Fe2Ga [P-3m1, #164]; PET-OMat-S (machine-learned potential); unit cell volume (3 atoms): 37.50 Å³; volume per atom: 12.50 Å³